Ni₂Rb₂Te₄U (space group P1̄); r2SCAN+rVV10; hole effective mass along a: 0.54 mₑ; hole mass along an axis tilted 12° from [1$\bar{1}$$\bar{1}$]: 19 mₑ; hole mass along an axis tilted 12° from [01$\bar{1}$]: 44 mₑ
BaNb$_2$Xe$_5$F$_{22}$ (space group No. 69); r²SCAN; effective mass of holes in the b direction: 3.0 mₑ; hole effective mass along a: 3.0 mₑ
C8H20N10Ni (space group P21/c); r2SCAN+rVV10; effective mass of holes in the b direction: 9.1 mₑ; c-axis hole effective mass: 9.4 mₑ
Ca$_2$AgScTe$_4$ (space group No. 10); r2SCAN+rVV10; effective mass of holes in the b direction: 0.22 mₑ; hole mass along an axis tilted 8° from [101]: 0.73 mₑ; hole mass along an axis tilted 7° from [10$\bar{1}$]: 2.0 mₑ
AuRhF$_6$ (space group No. 12); r2SCAN+rVV10; hole mass along an axis tilted 7° from [10$\bar{1}$]: 2.4 mₑ; hole mass along an axis tilted 6° from [101]: 7.7 mₑ; effective mass of holes in the b direction: 32 mₑ
Cu$_3$Ni(OH)$_6$Br$_2$ (space group No. 166); r2SCAN+U; valence-band hole effective mass within the ab plane: 4.7 mₑ; c-axis hole effective mass: 5.2 mₑ
LiSbO$_3$ (space group No. 52); r²SCAN; c-axis hole effective mass: 1.2 mₑ; effective mass of holes in the b direction: 4.3 mₑ; hole effective mass along a: 8.6 mₑ
CsMgPS$_4$ (space group No. 11); r2SCAN+rVV10; effective mass of holes in the b direction: 0.60 mₑ; hole effective mass along a: 11 mₑ
HgOsCl$_6$ (space group No. 15); r2SCAN+rVV10; effective mass of holes in the [101] direction: 0.39 mₑ; effective mass of holes in the b direction: 46 mₑ
NaCuP$_2$O$_7$ (space group No. 9); r²SCAN; c-axis hole effective mass: 1.8 mₑ; effective mass of holes in the b direction: 15 mₑ; effective hole mass m$_h$ along the reciprocal axis a*: 41 mₑ
SrCaAsCl (space group R3m); r2SCAN+rVV10; valence-band hole effective mass within the ab plane: 1.7 mₑ; c-axis hole effective mass: 3.5 mₑ
C$_{17}$H$_{13}$AgClN$_3$S (space group No. 2); r2SCAN+rVV10; c-axis hole effective mass: 4.8 mₑ
jarosite (KFe$_3$(SO$_4$)$_2$(OH)$_6$); r2SCAN+U; valence-band hole effective mass within the ab plane: 1.1 mₑ; c-axis hole effective mass: 21 mₑ
Nb2NiRuSn2 (space group I-42d); r²SCAN; valence-band hole effective mass within the ab plane: 0.47 mₑ; c-axis hole effective mass: 0.80 mₑ
CsPuGeSe$_3$ (space group No. 11); r2SCAN+rVV10; effective mass of holes in the b direction: 2.3 mₑ; m$_h$ at 19° to the (001) plane normal: 18 mₑ
AgBiOS (space group No. 129); r²SCAN; valence-band hole effective mass within the ab plane: 0.52 mₑ; c-axis hole effective mass: 1.2 mₑ